Computed values

Q: What does r²SCAN give for V₂MnRh₉ (space group P4/mmm)?
A: The resistivity times mean free path along worst axis is 16.9 ×10⁻¹⁶ Ω m².

Q: What does r²SCAN give for TiPd₅Al₂ (space group I4/mmm)?
A: The electrons per atom (filled shells, Ti 3d) is 2.6, the band centre from the Fermi level (filled shells, Ti 3d) is -2.64 eV, the electrons per atom (filled shells, Pd 4d) is 9.3, the band centre from the Fermi level (filled shells, Pd 4d) is -3.88 eV, the electrons per atom (filled shells, Al 3p) is 2.2 and the band centre from the Fermi level (filled shells, Al 3p) is -4.46 eV.

Q: What does r²SCAN give for La₅RuGa₂ (space group Pbam)?
A: The volume is 29.4 Å³/atom.

Task: estimate the PET-MAD-S 1.6 (machine-learned potential) result for SnGe5Si2 (space group R3m).
Answer: volume 23.7 Å³/atom

Q: What does r2SCAN+U give for RbUBr5 (space group C2/c)?
A: The nearest neighbours (U–Br) is 2.72 Å and the nearest neighbours (Rb–Br) is 3.46 Å.

Q: What does r2SCAN+U give for BiMnNbO₅ (space group P1̄)?
A: The nearest neighbours (Nb–O) is 1.81 Å, the nearest neighbours (Bi–O) is 2.10 Å and the nearest neighbours (Mn–O) is 2.11 Å.

Q: What does r2SCAN with HSE06 band edges give for F replacing S (FS) in BiIrS (space group P2₁3)?
A: The unpaired electrons (charge +1) is 0.00, the unpaired electrons (charge 0) is 1 and the unpaired electrons (charge -1) is 0.00.

Q: What does r2SCAN+U+rVV10 give for K₂CdCrCl₆ (space group P2₁/c)?
A: The net moment is 0.40 μB/atom.

Q: What does r²SCAN give for MnAl₁₀(100) (space group Fd3̄m) (4 Al termination above Al and, on the other side, 2 Al termination above 4 Al)?
A: The mean surface energy is 0.98 J/m² and the mean tensile surface stress averaged over directions is 2.4 N/m.

Q: What does r²SCAN give for BaGaPO (space group P3m1)?
A: The isochoric specific heat at 298 K is 0.348 J/(g K).

Task: estimate the r²SCAN result for SrAg₂SnS₃Se (space group P1).
Answer: mean electron mass 0.29 m_e

Task: estimate the r2SCAN+SOC result for Ni₂Zn (space group C2/m).
Answer: spin magnetisation 0.20 T

Q: What does r2SCAN+U+rVV10 give for Li₂WBr₆ (space group R3̄)?
A: The net moment is 0.22 μB/atom.

Task: estimate the r²SCAN result for Rh8SnSb2 (space group Immm).
Answer: calculated band gap 0.00 eV

Q: What does r2SCAN with HSE06 band edges give for an O interstitial (Oᵢ) in RTP (space group Pna2₁)?
A: The transition level above valence band (+3/+2) is 0.31 eV, the transition level below conduction band (+3/+2) is 4.47 eV, the transition level below conduction band (+2/+1) is 3.70 eV, the transition level above valence band (+1/0) is 1.64 eV and the transition level below conduction band (+1/0) is 3.15 eV.

Task: estimate the AM05 result for ScNbMnFe (space group P4₂/mmc) (+1.5% biaxial strain in the (001) plane).
Answer: volume 14.4 Å³/atom